Calculated properties

rhombohedral PuB2C (No. 166) by r²SCAN => field gradient Vzz (B) 1.10 ×10²¹ V/m², field gradient's asymmetry (B) 0.89, quadrupole coupling size (B) 1.08 MHz, highest NQR line (B) 0.609 MHz, field gradient Vzz (C) -2.60 ×10²¹ V/m², field gradient's asymmetry (C) 0.92
monoclinic Sr2Cu2TeO6Br2 (No. 14) by r2SCAN+U => field gradient Vzz (Sr) 4.10 ×10²¹ V/m², field gradient's asymmetry (Sr) 0.81, quadrupole coupling size (Sr) 30.3 MHz, highest NQR line (Sr) 4.76 MHz, field gradient Vzz (Cu) -14.8 ×10²¹ V/m², field gradient's asymmetry (Cu) 0.14
CdBeSe2 (Pmn21) by r²SCAN => field gradient Vzz (Cd) -3.12 ×10²¹ V/m², field gradient's asymmetry (Cd) 0.15, field gradient Vzz (Be) -0.099 ×10²¹ V/m², field gradient's asymmetry (Be) 0.32, quadrupole coupling size (Be) 0.126 MHz, highest NQR line (Be) 0.064 MHz
MnRh4Al3 (I4/mmm) by r²SCAN => field gradient Vzz (Mn) -0.09 ×10²¹ V/m², field gradient's asymmetry (Mn) 0.00, quadrupole coupling size (Mn) 0.725 MHz, highest NQR line (Mn) 0.218 MHz, field gradient Vzz (Rh) -1.19 ×10²¹ V/m², field gradient's asymmetry (Rh) 0.61
hexagonal CaLaPd4Al2 (No. 187) by r²SCAN => field gradient Vzz (Ca) -2.37 ×10²¹ V/m², field gradient's asymmetry (Ca) 0.00, quadrupole coupling size (Ca) 2.34 MHz, highest NQR line (Ca) 0.501 MHz, field gradient Vzz (La) -12.7 ×10²¹ V/m², field gradient's asymmetry (La) 0.00
hexagonal Y3InN (No. 194) by r²SCAN => field gradient Vzz (Y) -6.68 ×10²¹ V/m², field gradient's asymmetry (Y) 0.95, field gradient Vzz (In) 3.75 ×10²¹ V/m², field gradient's asymmetry (In) 0.00, quadrupole coupling size (In) 70.0 MHz, highest NQR line (In) 11.7 MHz
Na2CdSn (P63/mmc) by r²SCAN => field gradient Vzz (Na) -0.20 ×10²¹ V/m², field gradient's asymmetry (Na) 0.00, quadrupole coupling size (Na) 0.512 MHz, highest NQR line (Na) 0.256 MHz, field gradient Vzz (Cd) 18.2 ×10²¹ V/m², field gradient's asymmetry (Cd) 0.00
tetragonal Y2Ir4CuGe3 (No. 115) by r²SCAN => field gradient Vzz (Y) 2.27 ×10²¹ V/m², field gradient's asymmetry (Y) 0.06, field gradient Vzz (Cu) -1.54 ×10²¹ V/m², field gradient's asymmetry (Cu) 0.00, quadrupole coupling size (Cu) 8.20 MHz, highest NQR line (Cu) 4.10 MHz
cubic Laves phase TbMn2 by r²SCAN => field gradient Vzz (Mn) -2.05 ×10²¹ V/m², field gradient's asymmetry (Mn) 0.92, quadrupole coupling size (Mn) 16.4 MHz, highest NQR line (Mn) 4.39 MHz
orthorhombic La4PdGe (No. 59) by r²SCAN => field gradient Vzz (Pd) -15.6 ×10²¹ V/m², field gradient's asymmetry (Pd) 0.57, quadrupole coupling size (Pd) 249 MHz, highest NQR line (Pd) 70.6 MHz, field gradient Vzz (Ge) 3.86 ×10²¹ V/m², field gradient's asymmetry (Ge) 0.82
orthorhombic CaAgAs (No. 62) by r²SCAN => field gradient Vzz (Ca) 0.79 ×10²¹ V/m², field gradient's asymmetry (Ca) 0.18, quadrupole coupling size (Ca) 0.783 MHz, highest NQR line (Ca) 0.167 MHz, field gradient Vzz (Ag) -2.10 ×10²¹ V/m², field gradient's asymmetry (Ag) 0.67
orthorhombic K2CuSb (No. 63) by r2SCAN+rVV10 => field gradient Vzz (K) -0.82 ×10²¹ V/m², field gradient's asymmetry (K) 0.40, quadrupole coupling size (K) 1.19 MHz, highest NQR line (K) 0.612 MHz, field gradient Vzz (Cu) -8.09 ×10²¹ V/m², field gradient's asymmetry (Cu) 0.03